DFT results

Crystal  Symmetry  Theory  First-order pressure coefficient of the electronic gap [meV/GPa]  Calculated dE_g/d ln V [eV]  Calculated dE_g^dir/d ln V [eV]  Hydrostatic bulk modulus [GPa]
Mg4CdS5  I-4m2  r2SCAN meta-GGA  66.1  -3.96  -3.96  59.9
C5NCl5  Pc  r2SCAN+rVV10  -112  1.45  1.45  13.0